According to r2SCAN, a (111) slab of V-W-Mo compound VWMo2 (Fm-3m) (outermost layer half a plane of V, subsurface Mo) has a workfunction of 3.95 eV.
According to r2SCAN, Mg49Ge17Bi6Sb4 (F-43m) has a calculated density of 3.75 g/cm3, an energy relative to the most stable decomposition products of 35 meV per atom and a cohesive energy per atom of 2.62 eV/atom.
At the r2SCAN+rVV10 level, Y2SeS2 (Immm) (at 600 K) shows a κL along a in a single 100 nm grain of 3.5 W/m·K, a b-axis κph within one 100 nm crystallite of 2.9 W/m·K and a lattice thermal conductivity along the c axis within a single 100 nm grain of 1.5 W/m·K.
At the rev-vdW-DF2 level, Rb6PtGe2O2S6 (P-1) shows a calculated density of 3.99 g/cm3 and an energy relative to the most stable decomposition products of 27 meV per atom.